With HSE06 hybrid DFT, we obtain for CaYAgS3 (space group P21/m, monoclinic) a cell volume of 267.6 Å³, a number of formula units Z of 2 and a volume per atom of 22.30 Å³.
With rigid-ion Morse (force field), we obtain for Ca2TiGeO6 (space group P4/mmm, tetragonal) a unit cell volume of 109.5 Å³ and a number of atoms in the cell of 10.
With HISS, we obtain for Al6P2As3Sb (space group P-4m2, tetragonal) a unit-cell volume (12 atoms) of 273.6 Å³.
Calculations on Cs2Sb3As3Te (space group P-1) with r2SCAN+rVV10 yield a unit-cell volume (36 atoms) of 1417 Å³.
Calculations on Gd3Y13O24 (space group P1, triclinic) with r2SCAN meta-GGA yield a cell volume V of 603.2 Å³ and a number of formula units Z of 1.
With r2SCAN+SOC, we obtain for Li2RaPbSe4 (space group I-42m) a unit-cell volume of 463.2 Å³ and a number of atoms in the cell of 16.
With HSE06 hybrid DFT, we obtain for Na2SnZrSe4 (space group P2/m, monoclinic) a volume of the conventional unit cell of 200.2 Å³ and a number of formula units Z of 1.
With PBE+D3(BJ), we obtain for BiSbSeTe2 (space group C2/m) a volume of the unit cell (Z = 4) of 615.0 Å³ and a volume per atom of 30.75 Å³.
Calculations on ordered Hg0.5Cd0.25Zn0.25Se (space group I-4, tetragonal) with r2SCAN+rVV10 yield a volume of the conventional unit cell of 432.2 Å³ and a number of atoms in the cell of 16.
Calculations on Sc2Pt3Al (space group R-3m, rhombohedral) with DFT (PBEsol) yield a volume of the conventional unit cell (hexagonal axes, 18 atoms) of 299.5 Å³.
Calculations on V2OSe2 (space group I4/mmm, tetragonal) with r2SCAN meta-GGA yield a conventional cell volume (Z = 2) of 192.1 Å³ and a volume per atom of 19.21 Å³.
Calculations on C10H10Cl2N2Si (space group P-1, triclinic) with r2SCAN+rVV10 yield a unit-cell volume (50 atoms) of 535.5 Å³ and a volume per atom of 10.71 Å³.
Calculations on NdS3 (space group Cmcm, orthorhombic) with rev-vdW-DF2 yield a cell volume V (Z = 4) of 326.6 Å³.
Calculations on Rb2AgFeCl6 (space group I4/m, tetragonal) with r2SCAN+rVV10 yield a volume of the conventional unit cell (20 atoms) of 508.8 Å³.
Calculations on aragonite calcium carbonate (space group Pnma, orthorhombic) with PBE0 yield a volume of the unit cell of 227.8 Å³ and a number of atoms in the cell of 20.
With HSE06 hybrid DFT, we obtain for In3GaAlAs2Sb3 (space group Cm, monoclinic) a cell volume of 596.2 Å³ and a number of formula units Z of 2.
Calculations on YScH6O6 (space group P-6, hexagonal) with MACE-MPA-0 (machine-learned potential) yield a unit cell volume (14 atoms) of 117.5 Å³.
With r2SCAN meta-GGA, we obtain for scandium metaphosphate (space group P-1, triclinic) a volume of the unit cell (Z = 2) of 393.6 Å³.
With MACE-MPA-0 (machine-learned potential), we obtain for Ba2OsO6 (space group P-3m1, trigonal) a cell volume of 134.8 Å³ and a number of atoms in the cell of 9.
Calculations on Rb2ScAgCl6 (space group Fm-3m) with vdW-DF-cx yield a unit cell volume of 1089 Å³ and a number of formula units Z of 4.
Calculations on ordered Si3.5Ge1.5C2 (space group Cm, monoclinic) with PBE+D3 yield a cell volume of 397.6 Å³ and a number of atoms in the cell of 28.
With r2SCAN+SOC, we obtain for copper diselenide (space group P63/mmc, hexagonal) a unit cell volume (6 atoms) of 124.3 Å³ and a volume per atom of 20.72 Å³.
With PBEsol+D3(BJ), we obtain for CsKHgSe2 (space group I-4m2, tetragonal) a volume of the unit cell of 303.5 Å³ and a number of atoms in the cell of 10.
Calculations on Ba4Nb3O10 (space group I4/mmm, tetragonal) with r2SCAN meta-GGA yield a unit-cell volume of 501.5 Å³, a number of formula units Z of 2 and a volume per atom of 14.75 Å³.
With DFT (PBEsol), we obtain for TiSiO4 (space group P63mc) a unit cell volume (Z = 2) of 247.2 Å³.
With DFT (PBE), we obtain for TbMn4Al8 (space group I4/mmm, tetragonal) a unit cell volume (Z = 2) of 393.4 Å³.
Calculations on W7Ni (space group Im-3m, cubic) with HSE06 hybrid DFT yield a unit cell volume (16 atoms) of 244.5 Å³.
With SevenNet-0 (machine-learned potential), we obtain for Ba3SrSn2O8 (space group Amm2, orthorhombic) a unit cell volume of 467.7 Å³, a number of formula units Z of 2 and a volume per atom of 16.70 Å³.
With r2SCAN meta-GGA, we obtain for Lu4Te5 (space group P63/mmc, hexagonal) a unit cell volume of 561.4 Å³ and a number of formula units Z of 2.
Calculations on inverse spinel Mn2FeO4 (space group Imma, orthorhombic) with DFT (PBE) yield a volume of the conventional unit cell (28 atoms) of 302.4 Å³.
With PET-MAD-S 1.6 (machine-learned potential), we obtain for Zr2Ta3Al (space group Cmmm) a conventional cell volume of 229.4 Å³, a number of formula units Z of 2 and a volume per atom of 19.11 Å³.
With SevenNet-l3i5+D3(BJ) (machine-learned potential), we obtain for tin ditelluride (space group I-42d, tetragonal) a conventional cell volume (Z = 4) of 425.2 Å³.